Simulation summary

At the DFT-r2SCAN level, barium vanadium oxide (Ba2V2O5) (space group No. 123) shows a net magnetization of 0.0 μ_B/atom.